SiAl<sub>7</sub> (No. 123), tin-for-silicon substitution (SnSi), 1 in 8
functional: DFT-PBEsol
substitution energy E<sub>sub</sub>: 0.47 eV

ordered Zr<sub>0.5</sub>Ti<sub>0.5</sub>O<sub>2</sub> (No. 12), niobium-for-titanium substitution (NbTi), 1 in 6
functional: r2SCAN+rVV10
remark: doubtful: it includes the strain energy of another functional's geometry
substitution energy E<sub>sub</sub>: 2.09 eV

ordered In<sub>0.5</sub>Ga<sub>0.5</sub>N (No. 122), cadmium-for-gallium substitution (CdGa), 1 in 8
functional: PBEsol+D3(BJ)
remark: doubtful: it includes the strain energy of another functional's geometry
substitution energy E<sub>sub</sub>: 3.48 eV

KNa<sub>2</sub>AsO<sub>4</sub> (No. 121), silicon-for-arsenic substitution (SiAs), 1 in 4
functional: DFT (r2SCAN)
substitution energy E<sub>sub</sub>: -1.82 eV